GePH (space group Cmc2₁) by r2SCAN+rVV10 shifted to the HSE06 gap → refractive index n along [100] at λ = 589 nm 3.49, index of refraction along b at a wavelength of 589 nm 3.23, refractive index along the c axis at 589 nm 3.61
MoTaS₄ (space group Cm) by r2SCAN+rVV10 → elastic constant C46 -13.1 GPa
Pt₆Sr₂GeP (space group Pmmn) by DFT-r2SCAN → Sr-4d N(E_F) per eV per Sr atom 0.18, Pt-5d N(E_F) per eV per Pt atom 0.37, Ge-4s N(E_F) per eV per Ge atom 0.041, Ge-4p N(E_F) per eV per Ge atom 0.47, P-3p N(E_F) per eV per P atom 0.41
WSc₆Sb₂ (space group P6̄2m) by DFT-r2SCAN → reflectivity at 450 nm 44 %, reflectivity at 550 nm 44 %, reflectivity at 633 nm 59 %, reflectivity at 650 nm 59 %
C₆H₈O₄ (space group P1), P = 1 GPa by PBEsol+D3(BJ) (remark: doubtful) → average electron effective mass 2.48 mₑ
ordered Hf₀.₂₅Zr₀.₇₅Bi (space group Pmmn), neutral Hf on the Zr site (Hf_Zr) (next to 6 Bi, 2 Hf and 2 Zr), supercell of 32 atoms by DFT-r2SCAN → average nearest-neighbor outward relaxation at the defect site -0.007 angstrom, displacement d_max of the most displaced host atom 0.014 angstrom
In₆P₄SbAs (space group Cm) by DFT-HSE06 → average electron effective mass 0.05 mₑ
Sn₂AuRhLa (space group P4/nmm) by DFT-r2SCAN → plasma energy 4.58 eV, rms Fermi velocity ⟨v_F²⟩^(1/2) 6.30 ×10⁵ m/s, bulk resistivity × electron mean free path 15.4 ×10⁻¹⁶ Ω m², plasma frequency along the direction where it is lowest 3.40 eV, ω_p,max 5.07 eV, resistivity scaling figure of merit ρλ for the best axis 12.8 ×10⁻¹⁶ Ω m²
TaTiW2Co8 (space group P3m1) by PBEsol+DMFT → largest screened d-shell local moment in the paramagnetic phase 0.281 μB, largest instantaneous d-electron local moment 1.614 μB, quasiparticle mass enhancement 1.355
HfAg₃RbSe₄ (space group P4̄3m) by r2SCAN+SOC → spin-orbit split-off energy 0.053 eV, spin splitting ΔE_VB 0.00 meV, conduction-electron spin splitting 0.00 meV
MnFe₂Ge (space group P4/mmm) by DFT-r2SCAN → shortest Fe–Fe distance 2.55 angstrom, first-neighbor distance r(Mn–Ge) 2.55 angstrom
In₃AgCa (space group I4mm) by DFT-r2SCAN → plasma energy 5.41 eV, rms Fermi velocity ⟨v_F²⟩^(1/2) 9.87 ×10⁵ m/s, bulk resistivity × electron mean free path 17.5 ×10⁻¹⁶ Ω m², plasma frequency along the direction where it is lowest 3.18 eV, ω_p,max 6.23 eV, resistivity scaling figure of merit ρλ for the best axis 13.7 ×10⁻¹⁶ Ω m²
Au₂SrGe₂ (space group P4/nmm) by DFT-r2SCAN → unscreened plasma energy of the conduction electrons 5.01 eV, smallest eigenvalue of the unscreened plasma frequency tensor 4.12 eV, energy of the lowest plasmon mode 12.77 eV, Q_LSP (−ε′/ε″) at 633 nm 0.49, solar absorptivity of the opaque material 37 %, light transmittance τ_v of a 10 nm layer 37 %
Ag₂TlF₆ (space group P2₁/c) by DFT-r2SCAN → magnitude of the Ag spin magnetic moment with spin-orbit coupling 0.32 μB, net spin magnetisation including spin-orbit coupling 0.98 μB per formula unit
Zr4C2AsSe (space group P-6m2) by DFT-r2SCAN → E_form -1.30 eV per atom
calcium carbide-III by DFT-r2SCAN → electron density-of-states effective mass 0.99 mₑ, effective density of states in the conduction band at 300 K 2.5e+19 per cm³, E_CB2 − E_CB1 2.09 eV, hole effective mass 3.9 mₑ, hole DOS mass m_dh 7.4 mₑ, hole effective density of states (Nv) at 300 K 5e+20 per cm³
Ga₄PdNiCo₄Ir₂Mn₄ (space group I4̄2m) by DFT-PBEsol → average DOS within approximately ±0.4 eV of the Fermi level 0.514 states/eV per atom, degree of spin polarisation around E_F 33.54 %, largest on-site spin moment 3.068 μB, mixing energy relative to Mn₂IrCo₂NiGa₂ and Mn₂IrCo₂PdGa₂ in the P4̄m2 structure -0.837 meV atom⁻¹
Ta₂Sm₂O₇Cl₂ (space group C2/m), for T = 300 K by DFT-r2SCAN → κ_ph 5.8 W/m·K, κ_L (isotopically pure) 5.8 W/m·K, lattice thermal conductivity at a grain size of 100 nm 4.2 W/m·K, thermal diffusivity α (lattice only) 2.5 mm²/s, ρc_v 2.31 MJ/(m³ K), anharmonic phonon line width in % of frequency (heat-capacity-weighted average) 1.8
AlCo₂W (space group P4/mmm) by DFT-PBEsol → min. optical phonon freq. at Γ (imag. as negative) 157.8 cm^-1
NiPt₃Mo (space group C2/c) by DFT-PBEsol → atomic volume 14.1 Å³/atom
Ga₃NiLa₂ (space group Cm) by DFT-r2SCAN → Ga 4s orbital occupancy per atom 1.1, normalized first moment of the occupied Ga 4s projected density of states about E_F -6.20 eV, Ga 4p orbital occupancy per atom 2.1, normalized first moment of the occupied Ga 4p projected density of states about E_F -2.23 eV
In2WN2 (space group P-6) by DFT-r2SCAN → net spin moment 0.00 Bohr magnetons per atom
ZnPdBa (space group P2₁3) by DFT-r2SCAN → atomic volume 27.1 Å³/atom
V₃Tl₂CsF₁₂ (space group R3̄m) by r2SCAN+U → hole effective density of states (Nv) at 300 K 2.8e+20 per cm³, energy separation to the next valence band of the same spin 0.17 eV, ΔE to VB top of opposite spin 2.48 eV
Pt₂MgK₂O₆ (space group C2/m) by DFT-r2SCAN → hole mass 5° off the a-axis 1.2 mₑ, hole effective mass along the b axis 2.9 mₑ, hole effective mass at 5° from the c* axis 12 mₑ
beta-iron(II) sulfate, for T = 600 K by r2SCAN+U → lattice thermal conductivity along the a axis within a single 100 nm grain 1.5 W/m·K, single-grain lattice thermal conductivity κ_l (b axis, 100 nm grain) 1.4 W/m·K, single-grain lattice thermal conductivity κ_l (c axis, 100 nm grain) 1.3 W/m·K
VSnSrO₅ (space group C2/c) by r2SCAN+U and HSE06 → frequency of the most intense IR-active phonon 705 cm^-1, maximum IR mode intensity 1367 km/mol, summed IR intensity ΣI_IR 7193 km/mol, highest polar longitudinal optical phonon frequency 841 cm^-1
cubic Ti₃Zn₂O₈ by r2SCAN with HSE06 band edges → p-type Fermi-level pinning energy relative to the valence band maximum 2.24 eV, n-type doping limit below the CBM 0.06 eV
Na₅CsSe₃ (space group Cmcm) by r2SCAN+rVV10 → splitting of the top two valence bands 0.00 eV
chalcopyrite CuAlSe2 (space group I-42d), Se on Al's site by r2SCAN with HSE06 band edges → Franck-Condon shift d_FC for capture of a hole by a center of charge -1 0.22 eV, mean phonon energy ħω for hole capture at q = -1 17 meV, 300 K emission peak width (FWHM) for capture of a VBM hole by the -1 charge state 0.25 eV
Pb₄CdSeTe₄ (space group Imm2) by SevenNet-l3i5 (machine-learned potential) → G_Hill 18.09 GPa, polycrystalline Young's modulus (Hill) 45.97 GPa, ν_VRH 0.271, longitudinal sound speed in the polycrystalline material 2.775 km/s, shear sound speed (polycrystalline) 1.556 km/s, Θ_D (elastic) 159.1 K
Al₂Y₆SiS₁₄ (space group P3) by DFT-r2SCAN → compression modulus 67 GPa